DFT results

Q: What does r2SCAN meta-GGA give for Pd3Ag4 (Immm, orthorhombic)?
A: The permittivity at 633 nm (ε1) is -6.7 and the permittivity at 633 nm (ε2) is 14.

Task: estimate the r2SCAN meta-GGA result for HfAu8 (I4/mmm, tetragonal).
Answer: permittivity at 633 nm (ε1) -9.0 and permittivity at 633 nm (ε2) 13

Task: estimate the r2SCAN meta-GGA result for Sc8Ge3SbTe4 (R-3m, rhombohedral).
Answer: permittivity at 633 nm (ε1) 4.7 and permittivity at 633 nm (ε2) 15

Q: What does r2SCAN meta-GGA give for La3MgZn4 (R-3m, rhombohedral)?
A: The permittivity at 633 nm (ε1) is -9.7 and the permittivity at 633 nm (ε2) is 26.

Q: What does r2SCAN meta-GGA give for ScNiCuGa (F-43m, cubic)?
A: The permittivity at 633 nm (ε1) is -4.1 and the permittivity at 633 nm (ε2) is 16.

Task: estimate the r2SCAN meta-GGA result for LaNiCuAl5 (Imm2, orthorhombic).
Answer: permittivity at 633 nm (ε1) 1.2 and permittivity at 633 nm (ε2) 32

Q: What does r2SCAN meta-GGA give for Zr4Au3 (I4/mmm, tetragonal)?
A: The permittivity at 633 nm (ε1) is 2.2 and the permittivity at 633 nm (ε2) is 22.

Q: What does r2SCAN meta-GGA give for ScMg15 (P-6m2, hexagonal)?
A: The permittivity at 633 nm (ε1) is -24 and the permittivity at 633 nm (ε2) is 14.

Q: What does r2SCAN meta-GGA give for La2Ru (Pnma, orthorhombic)?
A: The permittivity at 633 nm (ε1) is 2.9 and the permittivity at 633 nm (ε2) is 22.

Task: estimate the r2SCAN meta-GGA result for BaCu2Ga (P63/mmc).
Answer: permittivity at 633 nm (ε1) -6.1 and permittivity at 633 nm (ε2) 14

Task: estimate the r2SCAN meta-GGA result for PdAu6Sn (P-6m2).
Answer: permittivity at 633 nm (ε1) -14 and permittivity at 633 nm (ε2) 19

Q: What does r²SCAN+rVV10 give for Ca2YRh (Amm2)?
A: The permittivity at 633 nm (ε1) is -3.8 and the permittivity at 633 nm (ε2) is 11.

Q: What does r2SCAN meta-GGA give for Ca2Rh2B (C2/c, monoclinic)?
A: The permittivity at 633 nm (ε1) is 0.78 and the permittivity at 633 nm (ε2) is 18.

Q: What does r2SCAN meta-GGA give for Pd7SnBi2As2 (I4/mmm, tetragonal)?
A: The permittivity at 633 nm (ε1) is -16 and the permittivity at 633 nm (ε2) is 25.

Task: estimate the r2SCAN meta-GGA result for Sc2Ag3Sn3 (Pmmm, orthorhombic).
Answer: permittivity at 633 nm (ε1) -6.8 and permittivity at 633 nm (ε2) 25

Task: estimate the r2SCAN meta-GGA result for Li5Ni3N3 (P-62m, hexagonal).
Answer: permittivity at 633 nm (ε1) -1.1 and permittivity at 633 nm (ε2) 4.6